DFT-r2SCAN gives trigonal Pb3SrNb2O9 in No. 164 a unit-cell volume of 237.8 Å³, a number of atoms in the cell of 15 and a volume per atom of 15.85 Å³.
DFT-PBEsol predicts that tetragonal Fr2RbH3 in No. 139 has a unit-cell volume of 362.5 Å³, a number of formula units Z of 2 and a volume per atom of 30.21 Å³.
DFT-r2SCAN predicts that cubic Fe (iron) in No. 225 (remark: doubtful) has a unit-cell volume of 39.74 Å³ and a number of atoms in the cell of 4.
DFT-r2SCAN predicts that orthorhombic LiAlSeBr2 in No. 21 has a unit-cell volume (20 atoms) of 576.0 Å³.
r²SCAN+rVV10 gives orthorhombic ZrGeTe4 in No. 36 a unit-cell volume of 718.8 Å³, a number of formula units Z of 4 and a volume per atom of 29.95 Å³.
DFT-PBEsol predicts that Mg6InAl in P4/mmm has a unit-cell volume of 170.9 Å³, a number of formula units Z of 1 and a volume per atom of 21.37 Å³.
DFT-r2SCAN predicts that Ti2GeO2 in P63/m has a unit-cell volume of 386.1 Å³, a number of atoms in the cell of 30 and a volume per atom of 12.87 Å³.
DFT-PBEsol predicts that cubic AlAgCu4 in No. 216 has a unit-cell volume of 312.9 Å³ and a number of atoms in the cell of 24.
DFT-PBEsol predicts that rhombohedral LiGaSe2 (lithium gallium selenide) in No. 160 has a unit-cell volume (hexagonal axes) of 277.5 Å³ and a number of formula units Z of 3.
DFT-PBEsol predicts that SrCaB4C4 in P4/mcc has a unit-cell volume of 220.7 Å³ and a number of atoms in the cell of 20.
PET-MAD-S 1.6 (machine-learned potential) predicts that rhombohedral ordered Ga0.25Al0.75As in No. 160 has a unit-cell volume (hexagonal axes, 24 atoms) of 549.4 Å³.
DFT-PBEsol gives Lu4S4TeSe in C2/m a unit-cell volume of 520.3 Å³ and a number of formula units Z of 2.
PET-OMat-S (machine-learned potential) gives trigonal InAl4PN6 in No. 156 a unit-cell volume of 139.3 Å³, a number of atoms in the cell of 12 and a volume per atom of 11.61 Å³.
PET-MAD-S 1.6 (machine-learned potential) gives Hg2SnGeAs3P in P1 a unit-cell volume of 208.9 Å³ and a number of formula units Z of 1.
r²SCAN+U+rVV10 gives rhombohedral LiAgMn2Br6 in No. 146 a unit-cell volume (hexagonal axes, Z = 3) of 750.6 Å³ and a volume per atom of 25.02 Å³.
r²SCAN+rVV10 predicts that monoclinic Cs2KUTe4 in No. 10 has a unit-cell volume of 343.6 Å³ and a number of atoms in the cell of 8.
DFT-PBE gives orthorhombic CaSc2CuC4 in No. 71 a unit-cell volume of 201.9 Å³ and a number of atoms in the cell of 16.
DFT-PBEsol gives fluorite titanium dioxide in No. 225 a unit-cell volume of 109.6 Å³ and a number of atoms in the cell of 12.
DFT (LDA) predicts that tetragonal Cs2MoF5 in No. 123 (remark: not the ground state) has a unit-cell volume (8 atoms) of 161.6 Å³.
DFT-PBEsol gives trigonal SnSi5C3Ge3 in No. 156 a unit-cell volume of 196.7 Å³ and a number of atoms in the cell of 12.
DFT-PBEsol gives In2Si in C2/m a unit-cell volume (12 atoms) of 270.0 Å³.
DFT-r2SCAN gives orthorhombic Sc4Fe3RuIn4 in No. 44 (remark: doubtful: the cell isn't fully relaxed) a unit-cell volume (Z = 2) of 441.8 Å³ and a volume per atom of 18.41 Å³.
revPBE gives hexagonal Sc5Ge3 in No. 193 a unit-cell volume (16 atoms) of 331.4 Å³ and a volume per atom of 20.71 Å³.
DFT-r2SCAN predicts that tetragonal La2IrPt3Ga4 in No. 115 has a unit-cell volume of 192.6 Å³ and a number of atoms in the cell of 10.
DFT-r2SCAN predicts that orthorhombic Y4PdPtN4 in No. 65 has a unit-cell volume (20 atoms) of 301.2 Å³.
DFT-r2SCAN gives hexagonal Sr3Hf3O6(BO3)2 in No. 189 a unit-cell volume (Z = 1) of 270.6 Å³.
SevenNet-l3i5 (machine-learned potential) predicts that hexagonal NbCoGe in No. 186 has a unit-cell volume of 87.54 Å³, a number of formula units Z of 2 and a volume per atom of 14.59 Å³.
PET-MAD-S 1.6+D3(BJ) (machine-learned potential) predicts that Sn3GeSi6 in R3m has a unit-cell volume (hexagonal axes) of 727.8 Å³ and a number of formula units Z of 3.
AM05 predicts that cubic cesium lead chloride has a unit-cell volume of 181.9 Å³ and a number of formula units Z of 1.
DFT-r2SCAN predicts that orthorhombic RhPt3Ge2 in No. 26 has a unit-cell volume of 181.2 Å³ and a number of atoms in the cell of 12.
MACE-MPA-0 (machine-learned potential) predicts that rhombohedral TaWC2 in No. 166 has a unit-cell volume (hexagonal axes, Z = 3) of 129.6 Å³ and a volume per atom of 10.80 Å³.
rev-vdW-DF2 predicts that cubic BeCo in No. 221 has a unit-cell volume (2 atoms) of 17.17 Å³.